Computed values

Task: estimate the r²SCAN result for orthorhombic Zr3O in Cmmm.
Answer: conventional cell volume (8 atoms) 142.3 Å³

Task: estimate the HSE06+D3 result for monoclinic calcium metavanadate in C2/m.
Answer: cell volume (Z = 2) 241.2 Å³ and volume per atom 13.40 Å³

Task: estimate the PET-OMat-S (machine-learned potential) result for chalcopyrite MgSnAs2 in I-42d.
Answer: cell volume 458.0 Å³ and number of formula units Z 4

Q: What does PBEsol give for hexagonal Ti6GaSi in P-6m2?
A: The unit cell volume is 123.3 Å³ and the number of atoms in the cell is 8.

Q: What does r²SCAN give for tetragonal Sc5Co4Si10 in P4/mbm?
A: The unit cell volume (38 atoms) is 558.6 Å³.

Task: estimate the r2SCAN+rVV10 result for monoclinic C9H8O in P21/c.
Answer: unit cell volume (Z = 4) 663.8 Å³ and volume per atom 9.220 Å³

Q: What does r²SCAN give for cubic PdNiSb in F-43m?
A: The volume of the conventional unit cell (12 atoms) is 205.0 Å³.

Task: estimate the PET-OMat-S+D3(BJ) (machine-learned potential) result for orthorhombic SbB6N7 in Fmm2.
Answer: volume of the conventional unit cell 570.6 Å³ and number of formula units Z 4